The (11-1) surface of NiGeO2 in P21 was studied in r²SCAN+U, where its surface energy equals 0.7 J/m². Within r²SCAN+rVV10, Rb5InBr6 in C2/m is found to have an E$_{form}$ of -1.8 eV per atom.